DFT results

| Crystal | Symmetry | Functional | Result |
|---|---|---|---|
| Cd2SnGeP3As | Pm, #6 | MACE-MPA-0 (machine-learned potential) | volume of the conventional unit cell (16 atoms) 414.5 Å³ |
| SnSi3Ge4 | P-43m, #215 | GFN1-xTB (tight binding) | cell volume 192.6 Å³; number of formula units Z 1 |